Q: What does r2SCAN meta-GGA give for KBeP3O9 (space group P212121, #19)?
A: The unit-cell volume (Z = 4) is 775.0 Å³ and the volume per atom is 13.84 Å³.

Task: estimate the DFT (PBEsol) result for GaBP2 (space group P3m1).
Answer: conventional cell volume (Z = 1) 62.24 Å³